Calculated properties

Q: What does r2SCAN give for PtNi₂Ta in Cmcm?
A: The orbital-resolved DOS at E_F for Ta 5d (eV⁻¹ per Ta atom) is 0.72, the orbital-resolved DOS at E_F for Ni 3d (eV⁻¹ per Ni atom) is 0.36 and the orbital-resolved DOS at E_F for Pt 5d (eV⁻¹ per Pt atom) is 0.18.

Task: estimate the r2SCAN result for Ti3Ni in Cmcm.
Answer: orbital-resolved DOS at E_F for Ti 3d (eV⁻¹ per Ti atom) 0.77 and orbital-resolved DOS at E_F for Ni 3d (eV⁻¹ per Ni atom) 0.40

Task: estimate the r2SCAN result for Ti6Zn5Sn in Cmmm.
Answer: orbital-resolved DOS at E_F for Ti 3d (eV⁻¹ per Ti atom) 0.61, orbital-resolved DOS at E_F for Zn 3d (eV⁻¹ per Zn atom) 0.011, orbital-resolved DOS at E_F for Sn 5s (eV⁻¹ per Sn atom) 0.006 and orbital-resolved DOS at E_F for Sn 5p (eV⁻¹ per Sn atom) 0.098

Q: What does r2SCAN give for Ta3Nb3Pd2 in C2/m?
A: The orbital-resolved DOS at E_F for Ta 5d (eV⁻¹ per Ta atom) is 0.84, the orbital-resolved DOS at E_F for Nb 4d (eV⁻¹ per Nb atom) is 0.89 and the orbital-resolved DOS at E_F for Pd 4d (eV⁻¹ per Pd atom) is 0.34.

Task: estimate the r2SCAN+rVV10 result for In4Se in I4/m.
Answer: orbital-resolved DOS at E_F for In 5s (eV⁻¹ per In atom) 0.10, orbital-resolved DOS at E_F for In 5p (eV⁻¹ per In atom) 0.29 and orbital-resolved DOS at E_F for Se 4p (eV⁻¹ per Se atom) 0.21

Task: estimate the r2SCAN+rVV10 result for MnAgTe₃ in C2/c.
Answer: orbital-resolved DOS at E_F for Ag 4d (eV⁻¹ per Ag atom) 0.052, orbital-resolved DOS at E_F for Mn 3d (eV⁻¹ per Mn atom) 0.33, orbital-resolved DOS at E_F for Te 5s (eV⁻¹ per Te atom) 0.018 and orbital-resolved DOS at E_F for Te 5p (eV⁻¹ per Te atom) 0.50

Q: What does r2SCAN give for Cs2LaU3O12 in R-3m?
A: The orbital-resolved DOS at E_F for La 5d (eV⁻¹ per La atom) is 0.089, the orbital-resolved DOS at E_F for La 4f (eV⁻¹ per La atom) is 0.055, the orbital-resolved DOS at E_F for U 6d (eV⁻¹ per U atom) is 0.010, the orbital-resolved DOS at E_F for U 5f (eV⁻¹ per U atom) is 0.27 and the orbital-resolved DOS at E_F for O 2p (eV⁻¹ per O atom) is 0.52.

Task: estimate the r2SCAN+rVV10 result for Bi₂SbTe₃ in P3̄m1.
Answer: orbital-resolved DOS at E_F for Bi 6s (eV⁻¹ per Bi atom) 0.002, orbital-resolved DOS at E_F for Bi 6p (eV⁻¹ per Bi atom) 0.035, orbital-resolved DOS at E_F for Sb 5s (eV⁻¹ per Sb atom) 0.001, orbital-resolved DOS at E_F for Sb 5p (eV⁻¹ per Sb atom) 0.036, orbital-resolved DOS at E_F for Te 5s (eV⁻¹ per Te atom) 0.005 and orbital-resolved DOS at E_F for Te 5p (eV⁻¹ per Te atom) 0.009

Q: What does r2SCAN give for Al₂ZrSc₃ in P4/mmm?
A: The orbital-resolved DOS at E_F for Sc 3d (eV⁻¹ per Sc atom) is 0.70, the orbital-resolved DOS at E_F for Zr 4d (eV⁻¹ per Zr atom) is 1.10 and the orbital-resolved DOS at E_F for Al 3p (eV⁻¹ per Al atom) is 0.20.

Task: estimate the r2SCAN result for YPt2GeSi in P4/nmm.
Answer: orbital-resolved DOS at E_F for Y 4d (eV⁻¹ per Y atom) 0.67, orbital-resolved DOS at E_F for Pt 5d (eV⁻¹ per Pt atom) 0.38, orbital-resolved DOS at E_F for Ge 4s (eV⁻¹ per Ge atom) 0.046, orbital-resolved DOS at E_F for Ge 4p (eV⁻¹ per Ge atom) 0.46 and orbital-resolved DOS at E_F for Si 3p (eV⁻¹ per Si atom) 0.22

Task: estimate the r2SCAN result for Sr3Au3Al2 in Cmcm.
Answer: orbital-resolved DOS at E_F for Sr 4d (eV⁻¹ per Sr atom) 0.49, orbital-resolved DOS at E_F for Au 5d (eV⁻¹ per Au atom) 0.059 and orbital-resolved DOS at E_F for Al 3p (eV⁻¹ per Al atom) 0.59

Q: What does r2SCAN give for Cu₂Pd₆Ni in Fmmm?
A: The orbital-resolved DOS at E_F for Ni 3d (eV⁻¹ per Ni atom) is 1.18, the orbital-resolved DOS at E_F for Pd 4d (eV⁻¹ per Pd atom) is 0.55 and the orbital-resolved DOS at E_F for Cu 3d (eV⁻¹ per Cu atom) is 0.22.

Q: What does r2SCAN give for La8RuAu5 in I-4?
A: The orbital-resolved DOS at E_F for La 5d (eV⁻¹ per La atom) is 1.34, the orbital-resolved DOS at E_F for La 4f (eV⁻¹ per La atom) is 0.14, the orbital-resolved DOS at E_F for Ru 4d (eV⁻¹ per Ru atom) is 0.28 and the orbital-resolved DOS at E_F for Au 5d (eV⁻¹ per Au atom) is 0.077.

Task: estimate the r2SCAN result for In₃AgCa₆ in P2₁/m.
Answer: orbital-resolved DOS at E_F for Ca 3d (eV⁻¹ per Ca atom) 0.32, orbital-resolved DOS at E_F for Ag 4d (eV⁻¹ per Ag atom) 0.030, orbital-resolved DOS at E_F for In 5s (eV⁻¹ per In atom) 0.021 and orbital-resolved DOS at E_F for In 5p (eV⁻¹ per In atom) 0.22

Q: What does r2SCAN give for ZnPt₄SrSb in R3̄?
A: The orbital-resolved DOS at E_F for Sr 4d (eV⁻¹ per Sr atom) is 0.098, the orbital-resolved DOS at E_F for Pt 5d (eV⁻¹ per Pt atom) is 0.19, the orbital-resolved DOS at E_F for Zn 3d (eV⁻¹ per Zn atom) is 0.006, the orbital-resolved DOS at E_F for Sb 5s (eV⁻¹ per Sb atom) is 0.021 and the orbital-resolved DOS at E_F for Sb 5p (eV⁻¹ per Sb atom) is 0.27.

Q: What does r2SCAN give for GaIn₄Mg in C2/m?
A: The orbital-resolved DOS at E_F for In 5s (eV⁻¹ per In atom) is 0.13, the orbital-resolved DOS at E_F for In 5p (eV⁻¹ per In atom) is 0.29, the orbital-resolved DOS at E_F for Ga 4s (eV⁻¹ per Ga atom) is 0.11 and the orbital-resolved DOS at E_F for Ga 4p (eV⁻¹ per Ga atom) is 0.32.

Task: estimate the r2SCAN result for NbYSi in P4/nmm.
Answer: orbital-resolved DOS at E_F for Y 4d (eV⁻¹ per Y atom) 0.43, orbital-resolved DOS at E_F for Nb 4d (eV⁻¹ per Nb atom) 0.45 and orbital-resolved DOS at E_F for Si 3p (eV⁻¹ per Si atom) 0.090

Task: estimate the r2SCAN result for YCo2Ge4 in Pnma.
Answer: orbital-resolved DOS at E_F for Y 4d (eV⁻¹ per Y atom) 0.24, orbital-resolved DOS at E_F for Co 3d (eV⁻¹ per Co atom) 0.48, orbital-resolved DOS at E_F for Ge 4s (eV⁻¹ per Ge atom) 0.037 and orbital-resolved DOS at E_F for Ge 4p (eV⁻¹ per Ge atom) 0.15

Q: What does r2SCAN give for indium in I4₁/acd?
A: The orbital-resolved DOS at E_F for In 5s (eV⁻¹ per In atom) is 0.094 and the orbital-resolved DOS at E_F for In 5p (eV⁻¹ per In atom) is 0.34.

Task: estimate the r2SCAN result for Ti3IrSe6 in R-3.
Answer: orbital-resolved DOS at E_F for Ti 3d (eV⁻¹ per Ti atom) 1.21, orbital-resolved DOS at E_F for Ir 5d (eV⁻¹ per Ir atom) 0.80 and orbital-resolved DOS at E_F for Se 4p (eV⁻¹ per Se atom) 0.15

Q: What does r2SCAN give for Au₃Ba₂Si in Pmm2?
A: The orbital-resolved DOS at E_F for Ba 5d (eV⁻¹ per Ba atom) is 0.46, the orbital-resolved DOS at E_F for Au 5d (eV⁻¹ per Au atom) is 0.085 and the orbital-resolved DOS at E_F for Si 3p (eV⁻¹ per Si atom) is 1.00.

Task: estimate the r2SCAN result for Al₄AuPdBa₂ in Amm2.
Answer: orbital-resolved DOS at E_F for Ba 5d (eV⁻¹ per Ba atom) 0.65, orbital-resolved DOS at E_F for Pd 4d (eV⁻¹ per Pd atom) 0.16, orbital-resolved DOS at E_F for Au 5d (eV⁻¹ per Au atom) 0.083 and orbital-resolved DOS at E_F for Al 3p (eV⁻¹ per Al atom) 0.46

Q: What does r2SCAN give for Pt₂Ca₂Ba in I4/mmm?
A: The orbital-resolved DOS at E_F for Ba 5d (eV⁻¹ per Ba atom) is 0.44, the orbital-resolved DOS at E_F for Ca 3d (eV⁻¹ per Ca atom) is 0.51 and the orbital-resolved DOS at E_F for Pt 5d (eV⁻¹ per Pt atom) is 0.14.

Q: What does r2SCAN give for AlLa₂Si in Pmc2₁?
A: The orbital-resolved DOS at E_F for La 5d (eV⁻¹ per La atom) is 0.59, the orbital-resolved DOS at E_F for La 4f (eV⁻¹ per La atom) is 0.047, the orbital-resolved DOS at E_F for Al 3p (eV⁻¹ per Al atom) is 0.27 and the orbital-resolved DOS at E_F for Si 3p (eV⁻¹ per Si atom) is 0.11.